Computed values

formula  space group  lab value  theory  result
OSr2Te  P4/nmm, tetragonal  -  r2SCAN+rVV10, harmonic  maximum phonon energy ħω_max (r²SCAN) 471 cm-1; DFT (r2SCAN) vibrational entropy at T = 298 K 145.6 J/(mol K); frequency of the most unstable phonon mode from r2SCAN (negative, or 0 if all modes are stable) 0 cm-1; 1D u_rms(Te) at 0 K (r2SCAN) 0.0413 angstrom; tellurium phonon band centre ω_av (r2SCAN) 86 cm-1; average force constant of the Te atoms from the r2SCAN meta-GGA 61 N/m
AgCsSe  P6_3/mmc, hexagonal  -  r2SCAN+rVV10, harmonic  maximum phonon energy ħω_max (r²SCAN) 186 cm-1; DFT (r2SCAN) vibrational entropy at T = 298 K 149.4 J/(mol K); frequency of the most unstable phonon mode from r2SCAN (negative, or 0 if all modes are stable) 0 cm-1; 1D u_rms(Ag) at 0 K (r2SCAN) 0.0482 angstrom; silver phonon band centre ω_av (r2SCAN) 83 cm-1; vdW-corrected r2SCAN mean force constant ⟨k⟩ of Ag atoms 54 N/m
gamma-O2Se  Pmc2_1, orthorhombic  O2Se (P42/mbc): standard entropy = 15.94 cal/(mol K) (298 K)  r2SCAN+rVV10, harmonic  maximum phonon energy ħω_max (r²SCAN) 958 cm-1; DFT (r2SCAN) vibrational entropy at T = 298 K 68.7 J/(mol K); frequency of the most unstable phonon mode from r2SCAN (negative, or 0 if all modes are stable) 0 cm-1; harmonic lattice heat capacity per unit volume C_V/V at 298 K (r2SCAN including dispersion) 2.251 MJ/(m³·K)
NY2  R-3m, rhombohedral  -  r2SCAN+rVV10, harmonic  maximum phonon energy ħω_max (r²SCAN) 402 cm-1; DFT (r2SCAN) vibrational entropy at T = 298 K 82.5 J/(mol K); frequency of the most unstable phonon mode in r2SCAN with van der Waals corrections (negative, or 0 if none is unstable) 0 cm-1
Ga4Sb3As  P-43m  -  r2SCAN+rVV10, harmonic  maximum phonon energy ħω_max (r²SCAN) 245 cm-1; DFT (r2SCAN) vibrational entropy at T = 298 K 292.0 J/(mol K); frequency of the most unstable phonon mode from r2SCAN (negative, or 0 if all modes are stable) 0 cm-1; 1D u_rms(Sb) at 0 K (r2SCAN) 0.038 angstrom; antimony phonon band centre ω_av (r2SCAN) 133 cm-1; average force constant of the Sb atoms from the r2SCAN meta-GGA 161 N/m
Tb5Te4Zn  I4/m, tetragonal  -  r2SCAN+rVV10, harmonic  maximum phonon energy ħω_max (r²SCAN) 174 cm-1; DFT (r2SCAN) vibrational entropy at T = 298 K 436 J/(mol K); frequency of the most unstable phonon mode from r2SCAN (negative, or 0 if all modes are stable) 0 cm-1; 1D u_rms(Te) at 0 K (r2SCAN) 0.0366 angstrom; tellurium phonon band centre ω_av (r2SCAN) 117 cm-1; average force constant of the Te atoms from the r2SCAN meta-GGA 113 N/m